Within DFT (PBEsol), monoclinic Ti2Pd3Te4 (Cm, monoclinic) is found to have a unit cell volume of 432.4 Å³ and a number of formula units Z of 2.
Nb2O5 (I4/mmm) was studied in SevenNet-0 (machine-learned potential), where its unit cell volume equals 275.6 Å³ and its number of atoms in the cell equals 14.
Al5N3As2 (C2) was studied in DFT (PBEsol), where its unit cell volume (Z = 2) equals 285.5 Å³.
Within rev-vdW-DF2, trigonal Ba3P2 (P-3m1, trigonal) is found to have a unit cell volume of 182.6 Å³ and a number of formula units Z of 1.